compound  symmetry  functional  result
HfTaO3N  #4  r²SCAN  B/G 2.03; longitudinal sound velocity 6.18 km/s; sound velocity vT (shear mode) 3.37 km/s; vm 3.76 km/s; Debye temperature (ΘD) 501 K; minimum lattice contribution to the thermal conductivity 1.4 W/(m K)
Hf2Fe9Al8  #166  r²SCAN  incompressibility 125 GPa
Ca5GeSi2  #140  PBEsol  E_form -0.58 eV per atom
Sc5VN6  #12  r²SCAN  ⟨V_Bader⟩(Sc) 8.5 Å³; ⟨V_Bader⟩(V) 8.5 Å³; ⟨V_Bader⟩(N) 13.3 Å³